First-principles data

HSE06 run on O₈PbSe₂Tl₂ [R3̄m], (0001) slab, top layer Tl, then 3 O, from the bulk band edges finished: surface ionization potential (IP) = 6.53 eV
r2SCAN+rVV10 run on Br₃RhTe₆ [R3̄c], (112̄0) slab, top layer Br, then Te₂Br₂, from the bulk band edges finished: surface ionization potential (IP) = 6.09 eV
HSE06 run on Al₆Ba₂O₁₁ [Pnnm], (001) slab, top layer AlO₂ (out of AlO₄), then Ba₄Al₂O₆, from the bulk band edges finished: surface ionization potential (IP) = 6.07 eV
HSE06 run on LuSe₂Tl [R3̄m], (0001) slab, top layer a half-occupied layer of Tl, then Se, from the bulk band edges finished: surface ionization potential (IP) = 3.61 eV
r²SCAN run on perovskite O₃ScSm, (121) slab (remark: 4f levels left out) finished: surface ionization potential (IP) = 6.36 eV
r²SCAN run on Ir₂NbSb₂Sc [Pmn2₁], (001) slab, top layer a half-occupied layer of Ir, then ScSb, from the bulk band edges finished: surface ionization potential (IP) = 4.11 eV
r2SCAN+rVV10 run on N₃O₉Y [P2₁/c], (100) slab, top layer O, then O and N, from the bulk band edges finished: surface ionization potential (IP) = 8.61 eV
HSE06 run on BaCuO₆Se₂ [C2/c], (100) slab, top layer O, then Se, from the bulk band edges finished: surface ionization potential (IP) = 6.95 eV